Computed values

With r2SCAN+rVV10, we obtain for NbRbS2 in P63/mmc, #194 a highest hole effective mass in any crystal direction of 0.60 m_0, a VB1–VB2 splitting at the VBM of 0.76 eV, a minimum energy spacing between the highest and second-highest valence bands near the band edge of 0.54 eV and a depth of the highest opposite-spin valence state below the valence band maximum of 0.00 eV.
With LDA, we obtain for the (0001) face of Al2Ga2Co3 in R-3m, #166 (6.4 Å thin film) a work function of 4.90 eV.
With PBEsol, we obtain for bixbyite indium(III) oxide in Ia-3, #206 ((111)-plane biaxial strain: +1.5%) (remark: doubtful) an εs of 11.8.
With r2SCAN, we obtain for YRhBi in F-43m an average QTAIM atomic volume of Y of 16.1 Å^3, an average QTAIM atomic volume of Rh of 24.8 Å^3 and an average QTAIM atomic volume of Bi of 31.9 Å^3.
With HSE06 + spin-orbit coupling, we obtain for electron transport in Sn2CdBeP4 in I-4, #82 a thermoelectric power at room temperature and a carrier density of 1e+18 cm⁻³ of -407 μV/K, a thermoelectric power at room temperature and a carrier density of 1e+19 cm⁻³ of -218 μV/K, a thermoelectric power at room temperature and a carrier density of 1e+20 cm⁻³ of -77 μV/K and a thermoelectric power at room temperature and a carrier density of 1e+21 cm⁻³ of -52 μV/K.
With r2SCAN+U, we obtain for Ni3Cr2O8 in C2221 (at 300 K) a 50% quantile of the κL-weighted phonon frequency distribution of 71 cm^-1 and a 90% quantile of the κL-weighted phonon frequency distribution of 132 cm^-1.
Calculations on ScSbS2F2 in Pmn21, #31 with r2SCAN+D3(BJ) yield a density of 3.648 g/cm³, a mean nearest-neighbour (NN) spacing of 2.203 Å, a cell length a of 3.565 Å, a b lattice parameter of 7.087 Å, a c-axis lattice parameter of 9.686 Å and an average of the 6 shortest interatomic distances from the Sc site of 2.331 Å.
Calculations on ZnCdS2 in Cm, #8 with r2SCAN yield an elastic shear modulus of 24.5 GPa, an elastic modulus of 65.7 GPa, a Poisson's ratio ν of 0.34, a density of 4.51 g/cm³, a bulk modulus of elasticity of 68.5 GPa and an elastic anisotropy (universal index) of 1.0.
Calculations on Bi3AsTe3 in P21/m with r2SCAN+rVV10 shifted to the HSE06 gap yield a calculated absorption onset energy minus bandgap of 0.26 eV, a photon energy at which the direct absorption coefficient reaches 10 μm⁻¹ of 0.82 eV, an α_direct at λ = 589 nm of 110 per μm and a theoretical maximum power conversion efficiency of a 0.5 μm thick solar cell from direct absorption of 7.9 %.
With r2SCAN, we obtain for Bi2CuSbS5 in Cmc21 an absolute value of the nuclear quadrupole coupling constant of antimony of 157 MHz and a highest NQR transition frequency for Sb of 47.0 MHz.
With HSE06, we obtain for anti-B-sesquioxide-type magnesium nitride a volume per atom of 11.4 Å³ per atom.
Calculations on NiMg6 in P-1, #2 with r2SCAN yield an elastic stiffness C11 of 90.8 GPa, an elastic stiffness C12 of 18.7 GPa, an elastic stiffness C13 of 29.0 GPa, an elastic stiffness C22 of 94.4 GPa, an elastic stiffness C23 of 23.5 GPa and an elastic stiffness C33 of 91.6 GPa.
With rMS-RPBEl, we obtain for the (11-20) face of BiSn2Au in R-3m, #166 (8.5 Å thin film) (remark: doubtful: it includes the strain energy of another functional's geometry) a surface formation energy of 0.44 J/m².
With DSH, we obtain for Cs2SeCl4Br2 in I4/mmm, #139 a calculated direct band gap of 4.270 eV.
Calculations on Pb2O2H2BrCl in Cm, #8 with r2SCAN shifted to the HSE06 gap yield a static refractive index n(0) of 2.11, a high-frequency dielectric constant of 4.45, a real part of the complex refractive index at 589 nm of 2.19, a birefringence in the long-wavelength limit of 0.193, a birefringence Δn at 589 nm of 0.237 and an Abbe coefficient of 18.
Calculations on PaGdSr2O6 in Fm-3m, #225 with r2SCAN yield a volume per atom of 16.9 Å³ per atom.